First-principles data

Compound & Space group & Functional & Imaginary dielectric function ε$_2$ (interband only) at 0.5 eV & Imaginary dielectric function ε$_2$ (interband only) at 0.75 eV & Imaginary dielectric function ε$_2$ (interband only) at 1 eV & Imaginary dielectric function ε$_2$ (interband only) at 1.25 eV & Imaginary dielectric function ε$_2$ (interband only) at 1.5 eV & Imaginary dielectric function ε$_2$ (interband only) at 2 eV \\
\hline
Ca2Ag3Al & P63/mmc & r2SCAN & 113 & 76 & 41 & 24 & 15 & 14 \\
Ti$_2$FeCo$_3$ intermetallic & P-3m1 & r2SCAN & 55 & 29 & 16 & 13 & 18 & 26 \\